First-principles data

compound & symmetry & theory & highest polar longitudinal frequency [cm-1] \\
\hline
MgMn$_5$O$_8$ & No. 119 & r2SCAN+U and HSE06 & 728 \\
BaSc$_2$Si$_3$O$_{10}$ & No. 11 & r²SCAN & 1099 \\
Co$_4$SnSe$_8$ & No. 216 & r²SCAN & 281 \\
melilite-type Eu$_2$MnSi$_2$O$_7$ & - & PBEsol+U & 1036 \\
Zn$_2$V$_3$O$_8$ & No. 1 & r2SCAN+U and HSE06 & 831 \\
AgCdAlTe3 & Cm & r2SCAN and r2SCAN+rVV10 & 346 \\
AgMn(PO4)2 & C2/m & r2SCAN+U and HSE06 & 1159 \\
BaSr$_3$Zr$_4$O$_{12}$ & No. 6 & r²SCAN & 791 \\
Sr$_3$FeO$_4$F & No. 140 & r2SCAN+U and HSE06 & 709 \\
Cs$_3$CoCl$_5$ & No. 140 & r2SCAN+U+rVV10 and HSE06 & 332 \\
ZnGeTeO$_6$ & No. 149 & r²SCAN & 746 \\
SrBiO$_2$Cl & No. 63 & r²SCAN & 597 \\
K2AuBi & Cmcm & r2SCAN and r2SCAN+rVV10 & 160 \\
BaBiO(BO$_3$) & No. 62 & r²SCAN & 1372 \\
NaScP$_2$O$_7$ & No. 14 & r²SCAN & 1281 \\
InAlP$_2$ & No. 115 & r²SCAN & 450 \\